compound & space group & case & method & remark & result \\
\hline
La$_{6}$Rh$_{3}$Pt & #11 & - & r2SCAN & - & states at the Fermi level 0.72 per eV per atom \\
Ca$_{2}$MnSbO$_{6}$ & #2 & - & r2SCAN+U & - & electrons per atom (filled shells, O 2p) 5.2; band centre from the valence band top (filled shells, O 2p) -3.07 eV \\
SnP$_{2}$Se$_{6}$ & #146 & - & r2SCAN+rVV10 & - & calculated least direct gap 1.14 eV \\
Mn$_{2}$SiB$_{2}$ & #127 & - & PBEsol+DMFT at 600 K with a fixed double counting, paramagnetic & - & paramagnet's gap by DMFT 0.0 eV; mass enhancement by DMFT 2.84; electronic heat capacity coefficient γ by DMFT, per formula unit 53.9 mJ/(mol K²); largest instantaneous local moment along one axis by DMFT 2.09 μB; lasting local moment by DMFT 1.04 μB \\
hexagonal antiperovskite Ba$_{3}$SbN & - & - & phonons at Γ and the response to a field (r2SCAN+rVV10) & - & static permittivity, as AMSET was given it 32.5; polar phonon's effective energy 24 meV \\
RbAuGa$_{2}$Br$_{8}$ & #147 & - & r2SCAN+rVV10 shifted to the HSE06 gap & - & refractive index at long wavelengths 1.95; electronic permittivity 3.79; refractive index at 589 nm 2.01; birefringence at long wavelengths 0.006; birefringence at 589 nm 0.006; onset of direct absorption at 1 per μm 3.37 eV \\
amorphous Si–N–H (42 at.% Si, 32 at.% N and 26 at.% H, mass density 2.024 g cm⁻³) & - & - & r2SCAN with HSE06's shift & a learned potential made the glass; this method failed a lab check: refractive index & refractive index at 633 nm 2.305 \\
ThPt2Si2 & Fmmm & - & r2SCAN+SOC & - & bulk modulus 170 GPa \\
C20H10CoN12 & P-1 & - & r2SCAN+rVV10 & - & bulk over shear modulus 2.22; longitudinal sound speed 3.86 km/s; transverse sound speed 2.05 km/s; mean sound speed 2.29 km/s; Debye temperature 303 K; minimum lattice thermal conductivity 0.87 W/(m K) \\
Sc4IrNiCu2 & R-3m & Pt substituting for Ni, 1 in 4 & r2SCAN & - & density of states within about 0.4 eV of the Fermi level 0.619 states/eV per atom \\
film of PtCoO$_{2}$(0001) on SrSiO$_{3}$(10$\bar{1}$) & - & - & r2SCAN+rVV10 with HSE06 band edges & this method failed a lab check: a barrier's change between two metals on one substrate & electron barrier 2.51 eV; hole barrier 3.95 eV \\
hafnium(IV) nitride (Hf$_{3}$N$_{4}$) & #12 & N-site vacancy, 4i site at (0.15, 0, 0.34) & r2SCAN with HSE06 band edges & further charges may be stable & emission width at 300 K (hole capture at charge +2) 0.42 eV \\